First-principles data

r2SCAN run on tetragonal La2Ir3AuSb4 (space group P-4m2), 193Ir Mössbauer spectroscopy finished: average isomer shift relative to Ir metal = -0.44 mm/s
r2SCAN run on orthorhombic FeIr3 (space group Pmmn), 193Ir Mössbauer spectroscopy finished: average isomer shift relative to Ir metal = 0.30 mm/s
r2SCAN run on orthorhombic Y6Ir5Au (space group Cmmm), 193Ir Mössbauer spectroscopy finished: average isomer shift relative to Ir metal = 1.52 mm/s
r2SCAN run on Ba2NiIr3Sn4 (space group P-4m2), 193Ir Mössbauer spectrum finished: average isomer shift relative to Ir metal = 0.18 mm/s
r2SCAN run on Zr5Ir6In (space group Immm), 193Ir Mössbauer spectrum finished: average isomer shift relative to Ir metal = 0.86 mm/s
r2SCAN run on monoclinic Mn2Rh4Ir3 (space group C2/m), 193Ir Mössbauer spectroscopy finished: average isomer shift relative to Ir metal = 0.65 mm/s
r2SCAN run on tetragonal Hf2FeCoIr2Al2 (space group P-4m2), 193Ir Mössbauer spectroscopy finished: average isomer shift relative to Ir metal = 1.00 mm/s
r2SCAN run on Mg2Ir5ZnB2 (space group P4/mbm), 193Ir Mössbauer spectrum finished: average isomer shift relative to Ir metal = -0.46 mm/s